RbTbSe2 (R-3m) was studied in r2SCAN+rVV10, where its heat capacity Cv at 50 K equals 46.8 J/(mol K), its heat capacity Cv at 100 K equals 79.2 J/(mol K), its heat capacity Cv at 200 K equals 94.0 J/(mol K), its heat capacity Cv at 298 K equals 97.2 J/(mol K), its heat capacity Cv at 600 K equals 99.2 J/(mol K) and its heat capacity Cv at 1000 K equals 99.6 J/(mol K). Within PBEsol+DMFT, Ti2TaCd (Fm-3m) is found to have a linear specific heat coefficient γ of 12.720 mJ/(mol K²). Within DFT (PBEsol), In₂SeSn (I4̄2d) is found to have a lowest optical phonon frequency at Γ (imaginary shown as negative) of 35.12 1/cm, an average linear CTE at 300 K of 5.800 ×10⁻⁶ K⁻¹, a Grüneisen parameter at 300 K of 0.559, a heat capacity at 300 K under constant pressure of 97.08 J/(mol K) and an entropy (298.15 K) of 181.72 J/(mol K). In₃ZnZr₁₂ (P4/mmm) was studied in r2SCAN meta-GGA, where its E above hull equals 10 meV/atom, its E_coh per atom equals 5.06 eV per atom, its electronic density of states at the Fermi level N(EF) equals 0.86 per eV per atom, its band-structure Sommerfeld coefficient γ_band equals 32.3 mJ/(mol K²) and its theoretical density equals 7.16 g/cc. As₂BaPt (Cm) was studied in r2SCAN+rVV10, where its E above hull equals 91 meV/atom, its E_coh per atom equals 4.52 eV per atom, its electronic density of states at the Fermi level N(EF) equals 0.11 per eV per atom, its band-structure Sommerfeld coefficient γ_band equals 1.00 mJ/(mol K²), its theoretical density equals 7.73 g/cc and its ΔEf with SOC equals -0.888 eV per atom. Within PBEsol+DMFT, CoSn₄ (Ccce) is found to have a linear specific heat coefficient γ of 5.515 mJ/(mol K²). Within r2SCAN+rVV10, Rb8O5 (C2/m) is found to have an E above hull of 123 meV/atom, an E_coh per atom of 2.63 eV per atom, an electronic density of states at the Fermi level N(EF) of 0.63 per eV per atom, a band-structure Sommerfeld coefficient γ_band of 19.1 mJ/(mol K²) and a theoretical density of 3.49 g/cc. Within r2SCAN meta-GGA, Ga₃Y₂Zn₅ (P4̄m2) is found to have an E above hull of 42 meV/atom, an E_coh per atom of 2.87 eV per atom, an electronic density of states at the Fermi level N(EF) of 0.32 per eV per atom, a band-structure Sommerfeld coefficient γ_band of 7.5 mJ/(mol K²) and a theoretical density of 6.62 g/cc. FeMn₂V₈ (C2/m) (double counting: fixed, bands: pbesol, kelvin: 600) was studied in PBEsol+DMFT at 600 K with a fixed double counting, where its magnetic-ion share of the DMFT DOS at the gap edge where that share is smaller (0 if gapless or if a wide band sets the gap) equals 0.00 % and its electronic heat capacity coefficient by DMFT equals 30 mJ/(mol K²). Within PBEsol+DMFT, 3R-niobium disulfide (NbS2) is found to have a linear specific heat coefficient γ of 7.455 mJ/(mol K²). Experimentally, NbS2 (2H, P63/mmc) has a Sommerfeld coefficient of 18 mJ/(mol K²) (approximate value). Within r2SCAN meta-GGA, MgRh₂Zn₈ (C2/m) is found to have an E above hull of 85 meV/atom, an E_coh per atom of 2.47 eV per atom, an electronic density of states at the Fermi level N(EF) of 0.28 per eV per atom, a band-structure Sommerfeld coefficient γ_band of 7.2 mJ/(mol K²) and a theoretical density of 7.76 g/cc. Within r2SCAN, harmonic, at constant volume, Fe₇Ni₂ (P3̄m1) is found to have a harmonic heat capacity CV at 298 K (r2SCAN) of 204.3 J/(mol K).